* Ti11MoRe2Os2B16 [Pmm2], partner: Cu(111): r²SCAN work of adhesion W_ad on Cu(111) (r2SCAN) 3.37 J m⁻²